Task: estimate the r2SCAN+rVV10 result for HfZrS2Te2 (space group #164) ((0001) plane strained biaxially by +1%).
Answer: min. optical phonon freq. at Γ (imag. as negative) 25.06 cm⁻¹

Task: estimate the PBEsol result for NbCo2B4 (space group #71).
Answer: min. optical phonon freq. at Γ (imag. as negative) 198.4 cm⁻¹, e-ph coupling constant 0.152 and mean free path of electrons at 300 K 17.66 nm

Q: What does HSE06 give for PdAgNiSn2 (space group #156)?
A: The min. optical phonon freq. at Γ (imag. as negative) is 88.66 cm⁻¹.

Q: What does SOGGA give for Mg3Er (space group Fm-3m)?
A: The min. optical phonon freq. at Γ (imag. as negative) is 158.3 cm⁻¹.

Task: estimate the EAM (force field) result for Mg3Pd6Ag2Au (space group #12) ((001) plane strained biaxially by +0.8%) (remark: doubtful: it relaxed to a cell whose proportions differ from the given one's by over 8%).
Answer: min. optical phonon freq. at Γ (imag. as negative) 54.20 cm⁻¹

Task: estimate the PBEsol result for Sr4SSe3 (space group #47).
Answer: min. optical phonon freq. at Γ (imag. as negative) 69.36 cm⁻¹, orientationally averaged electronic relative permittivity εr,∞ 5.260, κl,avg (300 K) 7.944 W/m-K, average lattice thermal conductivity of the isotopically pure crystal at 300 K 8.133 W/m-K and static refractive index n(0) averaged over directions 2.294

Q: What does MACE-MPA-0 (machine-learned potential) give for Ti2GeO6 (space group P-31m)?
A: The min. optical phonon freq. at Γ (imag. as negative) is -51.69 cm⁻¹.

Q: What does PET-OMat-S (machine-learned potential) give for La3AuS6 (space group #2) ((001) plane strained biaxially by -3.6%)?
A: The min. optical phonon freq. at Γ (imag. as negative) is 45.15 cm⁻¹.

Task: estimate the r2SCAN result for Li2YInSeS3 (space group #6).
Answer: min. optical phonon freq. at Γ (imag. as negative) 67.24 cm⁻¹, orientationally averaged electronic relative permittivity εr,∞ 6.082 and static refractive index n(0) averaged over directions 2.466

Q: What does PET-OMat-S (machine-learned potential) give for Mg8S3Se4Te (space group #123)?
A: The min. optical phonon freq. at Γ (imag. as negative) is 43.36 cm⁻¹.

Q: What does r2SCAN give for SrLa2Ga3 (space group #123)?
A: The min. optical phonon freq. at Γ (imag. as negative) is 52.71 cm⁻¹.

Q: What does r2SCAN give for Ag3VTe4 (space group #215) ((110) plane strained biaxially by -2%)?
A: The min. optical phonon freq. at Γ (imag. as negative) is 32.45 cm⁻¹.

Task: estimate the PBEsol result for TiCo4Al3 (space group #139).
Answer: min. optical phonon freq. at Γ (imag. as negative) 204.5 cm⁻¹

Q: What does r2SCAN give for CsIBr2 (space group #166)?
A: The min. optical phonon freq. at Γ (imag. as negative) is 40.04 cm⁻¹, the orientationally averaged electronic relative permittivity εr,∞ is 3.533, the static refractive index n(0) averaged over directions is 1.880 and the birefringence n∥ − n⊥ relative to the optic axis is 0.586.

Task: estimate the r2SCAN result for Ba4PoTe3 (space group #221) ((001) plane strained biaxially by +1.6%).
Answer: min. optical phonon freq. at Γ (imag. as negative) 38.17 cm⁻¹, orientationally averaged electronic relative permittivity εr,∞ 5.391 and static refractive index n(0) averaged over directions 2.322

Task: estimate the PBEsol result for MgSn2O5 (space group #63).
Answer: min. optical phonon freq. at Γ (imag. as negative) 86.75 cm⁻¹, κl,avg (300 K) 9.211 W/m-K and average lattice thermal conductivity of the isotopically pure crystal at 300 K 9.302 W/m-K

Task: estimate the PBEsol result for Cd5HgS6 (space group #156).
Answer: min. optical phonon freq. at Γ (imag. as negative) 21.92 cm⁻¹, κl,avg (300 K) 4.194 W/m-K, lattice thermal conductivity perpendicular to the c axis at 300 K 4.946 W/m-K and average lattice thermal conductivity of the isotopically pure crystal at 300 K 4.339 W/m-K

Q: What does MACE-MPA-0 (machine-learned potential) give for Zn2Hg2SeTe3 (space group #156)?
A: The min. optical phonon freq. at Γ (imag. as negative) is 22.74 cm⁻¹.

Task: estimate the PBEsol result for Mg4ZnO5 (space group I4/m) (+1.5% biaxial strain in the (100) plane).
Answer: min. optical phonon freq. at Γ (imag. as negative) 177.3 cm⁻¹, κl,avg (300 K) 14.02 W/m-K, lattice thermal conductivity perpendicular to the c axis at 300 K 14.20 W/m-K, κph ∥ c at 300 K 13.68 W/m-K and average lattice thermal conductivity of the isotopically pure crystal at 300 K 14.36 W/m-K

Q: What does AM05 give for Ca2LaBiO6 (space group R-3)?
A: The min. optical phonon freq. at Γ (imag. as negative) is 123.6 cm⁻¹.

Q: What does SevenNet-l3i5 (machine-learned potential) give for Ta3GeSi5 (space group #5)?
A: The min. optical phonon freq. at Γ (imag. as negative) is 102.7 cm⁻¹.

Q: What does HSE06 give for BaTiAs2 (space group #194) ((0001) plane strained biaxially by +1.2%)?
A: The min. optical phonon freq. at Γ (imag. as negative) is 66.03 cm⁻¹.

Task: estimate the r2SCAN result for CsNiH (space group #63) (lattice fixed to that of FrNiH).
Answer: min. optical phonon freq. at Γ (imag. as negative) 36.48 cm⁻¹

Q: What does PBEsol+D3(BJ) give for AgInI4 (space group #82) (under 3 GPa)?
A: The min. optical phonon freq. at Γ (imag. as negative) is 35.97 cm⁻¹.